Computed values

Formula, Space group, Method, Result
wurtzite GaP, P63mc, "derived from AMSET without the carriers' screening of phonons (r2SCAN's bands fitted to HSE06's, with spin-orbit coupling), and from the phonons' Boltzmann equation (r2SCAN+rVV10)", "figure of merit zT at 600 K and optimal hole doping, with κ_l scaled from its 300 K value 0.0352"
α-tribasic sodium phosphate, -, r²SCAN, vibrational free energy at 50 K 72 meV/atom; vibrational free energy at 100 K 71 meV/atom; vibrational free energy at 200 K 60 meV/atom; vibrational free energy at 298 K 42 meV/atom; vibrational free energy at 600 K -49 meV/atom; vibrational free energy at 1000 K -223 meV/atom
triclinic C14H13ClN2PdS, #2, r2SCAN+rVV10, average N Bader charge -0.58 e; average H Bader charge 0.06 e; average Pd Bader charge 0.57 e; average C Bader charge 0.02 e; average S Bader charge 0.11 e; average Cl Bader charge -0.60 e
monoclinic Y2Rh2In3, #12, r²SCAN, shortest Rh–In bond length 2.72 Å; shortest Y–Rh bond length 2.96 Å